First-principles data

compound  symmetry  functional  remark  result
TlHgKCl6  P312, No. 149  hybrid DFT (HSE06)  -  volume of the unit cell (9 atoms) 282.6 Å³
RuW  P4/nmm, No. 129  DFT (r2SCAN)  -  volume of the unit cell 118.7 Å³; number of formula units Z 4
Ga3AuCa  I4mm, No. 107  PET-OMat-S (machine-learned potential)  -  volume of the unit cell (10 atoms) 205.6 Å³
Np2Ir3Sn  P63/mmc  DFT (r2SCAN)  -  volume of the unit cell (Z = 2) 230.6 Å³
PtCs2F4BrCl  I4mm, No. 107  PET-MAD-S 1.6+D3(BJ) (machine-learned potential)  -  volume of the unit cell (Z = 2) 407.5 Å³
α-VTeO4  P21/c, No. 14  r²SCAN+U+rVV10  -  volume of the unit cell (24 atoms) 310.3 Å³
LiSi2O5H  C2/m, No. 12  DFT (r2SCAN)  -  volume of the unit cell 823.7 Å³; number of formula units Z 8; volume per atom 11.44 Å³
ordered CdS0.2Te0.8  R3m, No. 160  DFT (PBEsol)  -  volume of the unit cell (hexagonal axes, 30 atoms) 964.7 Å³
Co  Fm-3m, No. 225  DFT (PBEsol)  -  volume of the unit cell 41.87 Å³; number of atoms in the cell 4
Ga2Se3  P21/m, No. 11  r²SCAN+D4  -  volume of the unit cell 269.2 Å³; number of atoms in the cell 10; volume per atom 26.92 Å³
PdTe2  P-3m1  MACE-MPA-0 (machine-learned potential)  -  volume of the unit cell 76.23 Å³; number of atoms in the cell 3
Ruddlesden–Popper Sr3Ti2O7  I4/mmm  DFT (PBEsol)  -  volume of the unit cell 305.5 Å³; number of atoms in the cell 24
TiF2Cl2  Cmmm  optB88-vdW  -  volume of the unit cell (Z = 2) 227.7 Å³
Ge2BiAsTe5  Cm  SG4  -  volume of the unit cell 515.1 Å³; number of formula units Z 2; volume per atom 28.61 Å³
SnSi5  P3m1, No. 156  RPBE  -  volume of the unit cell 139.4 Å³; number of formula units Z 1
Fe4O5  Cmcm, No. 63  HSE06+D3  D3 may have made this false  volume of the unit cell 349.2 Å³; number of formula units Z 4; volume per atom 9.700 Å³